Q: What does r²SCAN+rVV10 give for Ga2PtS6Si (C2/c, No. 15)?
A: The volume per atom is 22.2 Å3/atom.

Task: estimate the PBEsol result for SrPd2In intermetallic (Pmma, No. 51).
Answer: volume per atom 22.1 Å3/atom

Task: estimate the LDA result for Co3N (cobalt nitride) (P-6m2, No. 187).
Answer: volume per atom 8.9 Å3/atom

Q: What does PBEsol give for BaCuGa intermetallic (P4/nmm, No. 129) (remark: doubtful)?
A: The volume per atom is 25.7 Å3/atom.

Q: What does r2SCAN give for CaYAg3 intermetallic (Cmcm, No. 63)?
A: The volume per atom is 23.9 Å3/atom.

Task: estimate the r2SCAN result for Zr2InAl intermetallic (I-4m2, No. 119).
Answer: volume per atom 21.1 Å3/atom

Q: What does r²SCAN+rVV10 give for Ta2NbSe6 (tantalum niobium selenide) (C2/m, No. 12)?
A: The volume per atom is 22.7 Å3/atom.

Task: estimate the r²SCAN+U result for Tl2Mn(H2P2O7)2·2H2O (P-1, No. 2).
Answer: volume per atom 12.3 Å3/atom

Task: estimate the SevenNet-l3i5 (machine-learned potential) result for Ti4Co2AgIn4 intermetallic (P2/m, No. 10) (-2.4% biaxial strain in the (001) plane).
Answer: volume per atom 17.6 Å3/atom

Q: What does LDA give for MgPdGa intermetallic (I4mm, No. 107)?
A: The volume per atom is 15.2 Å3/atom.

Task: estimate the r2SCAN result for KLiBeH4 (P21/m).
Answer: volume per atom 11.2 Å3/atom

Q: What does r²SCAN+U give for BiCrTiO6 (bismuth chromium titanium oxide) (P42nm, No. 102)?
A: The volume per atom is 11.3 Å3/atom.